crystal  space group  method  remark  magnetization M [μB per atom]
fluorite-type MgF2  #225  r2SCAN0  -  0.00
CrNiBO4  #62  r2SCAN meta-GGA  the magnetic order is undecided  0.00